At the r2SCAN+U level, CaV3O7 (space group Pnma) shows a cell volume V of 573.3 Å³ and a number of atoms in the cell of 44. At the SevenNet-l3i5 (machine-learned potential) level, Y6PO12 (space group R-3) shows a cell volume V (hexagonal axes) of 752.9 Å³ and a number of atoms in the cell of 57. At the r2SCAN meta-GGA level, NbO2F (space group Ima2) shows a cell volume V (Z = 4) of 239.4 Å³ and a volume per atom of 14.96 Å³. According to PET-OMat-S (machine-learned potential), zinc-blende GaAs (space group F-43m) has a cell volume V (8 atoms) of 190.6 Å³. According to r2SCAN+rVV10, Rh3Te4 (space group R-3m) has a cell volume V (hexagonal axes, Z = 3) of 474.0 Å³. At the GGA-PBEsol level, CsSnBr3 (space group I4/mcm) shows a cell volume V (20 atoms) of 755.5 Å³ and a volume per atom of 37.77 Å³. At the DFT-LDA level, Hf2Si3C4Ge (space group R3m) shows a cell volume V (hexagonal axes) of 398.3 Å³ and a number of atoms in the cell of 30. According to PBE+U, Li3MgV8O16 (space group Cm) has a cell volume V (Z = 2) of 612.1 Å³.